Within r2SCAN+rVV10 with HSE06 band edges, Ge vacancy in GeSe2 [Fdd2] (site 8a at 0 0 0) (remark: further charges may be stable; From another starting structure this defect rearranged the whole cell, so a lower form exists, its energies are upper limits, and its levels may be wrong) is found to have a transition level above valence band (+2/+1) of 0.48 eV, a transition level below conduction band (+2/+1) of 2.00 eV, a transition level above valence band (+1/0) of 0.52 eV, a transition level below conduction band (+1/0) of 1.96 eV, a transition level above valence band (0/-2) of 1.98 eV and a transition level below conduction band (0/-2) of 0.50 eV.

Within r2SCAN+rVV10, La5Se7 [C2/m] is found to have a mean Bader basin volume (La) of 22.5 Å³ and a mean Bader basin volume (Se) of 35.3 Å³.

Ba3SeF3 [R-3] (at 300 K) was studied in r2SCAN+rVV10, where its lattice thermal conductivity equals 3.1 W/(m K), its isotopically pure lattice thermal conductivity equals 3.1 W/(m K), its lattice thermal conductivity in 100 nm grains equals 1.8 W/(m K), its lattice thermal diffusivity equals 2.1 mm²/s, its isochoric heat capacity equals 1.44 MJ/(m³ K) and its heat capacity weighted anharmonic linewidth percent of frequency equals 3.4.

Within DFT-r2SCAN, BeAs2 [I4122] is found to have a theoretical band gap of 1.4 eV.

Within DFT-r2SCAN, a VPd2/AlP (001) Schottky junction is found to have an interface energy of 0.29 J/m².

Y2InAlC [P4/mmm] was studied in DFT-r2SCAN, where its volume equals 20 Å³ per atom.

Within DFT-r2SCAN, MgSiAs2 [P-4m2] is found to have a magnetic moment of 0.0 μB per atom.

Within r2SCAN+U, CaLaMnNbO6 [Pc] is found to have an electrons per atom (filled shells, La 5d) of 1.2, a band centre from the valence band top (filled shells, La 5d) of -3.78 eV, an electrons per atom (filled shells, La 4f) of 0.2, a band centre from the valence band top (filled shells, La 4f) of -2.77 eV, an electrons per atom (filled shells, Mn 3d) of 5.2 and a band centre from the valence band top (filled shells, Mn 3d) of -2.40 eV.